Calculated properties

With RPBE, we obtain for the (011) surface of MnP-type palladium monosilicide a RPBE ΔE_ads(*O) of -0.23 eV, a DFT-RPBE CO adsorption energy of -0.40 eV and a RPBE ΔΔE_ads (O − CO) of 0.18 eV.